{"formula": "PtAs₂ (platinum diarsenide)", "sg": "Pbca", "xc": "r²SCAN+rVV10", "unit cell volume (Z = 8) [Å³]": 437.5}
{"formula": "AlZnMg", "sg": "P6̄2m", "xc": "PET-OMAD-S (machine-learned potential)", "unit cell volume [Å³]": 157.4, "number of formula units Z": 3}
{"formula": "SnTiSr₂O₆", "sg": "P4/mmm", "xc": "SevenNet-0 (machine-learned potential)", "unit cell volume (10 atoms) [Å³]": 130.8}
{"formula": "PtSnZrS₆", "sg": "P3m1", "xc": "optPBE-vdW", "unit cell volume [Å³]": 202.2, "number of atoms in the cell": 9, "volume per atom [Å³]": 22.47}
{"formula": "Pb₂Os₃La", "sg": "P6/mmm", "xc": "PBE", "unit cell volume (Z = 1) [Å³]": 128.8}
{"formula": "Sn₃CuTi₅", "sg": "P6₃/mcm", "xc": "r²SCAN+rVV10", "unit cell volume [Å³]": 317.9, "number of atoms in the cell": 18}
{"formula": "Cs3AuCl2", "sg": "I4/mmm", "xc": "r²SCAN+rVV10", "unit cell volume [Å³]": 512.0, "number of atoms in the cell": 12}
{"formula": "SeO2", "sg": "P212121", "xc": "r²SCAN+D3(BJ)", "unit cell volume [Å³]": 172.1, "number of atoms in the cell": 12}
{"formula": "C₆H₁₆Cu₂N₂O₁₂", "sg": "P1̄", "xc": "MACE-MPA-0+D3(BJ) (machine-learned potential)", "unit cell volume (Z = 1) [Å³]": 365.1}
{"formula": "Cd₆MgSeTe₆", "sg": "R3m", "xc": "PET-OMat-S+D3(BJ) (machine-learned potential)", "unit cell volume (hexagonal axes) [Å³]": 1403, "number of formula units Z": 3}
{"formula": "Pd₂Fe₂Cr", "sg": "I4/mmm", "xc": "PBEsol", "remark": "doubtful", "unit cell volume (10 atoms) [Å³]": 125.1, "volume per atom [Å³]": 12.51}
{"formula": "SnRh₅", "sg": "Cmmm", "xc": "SevenNet-l3i5 (machine-learned potential)", "unit cell volume (Z = 2) [Å³]": 182.3}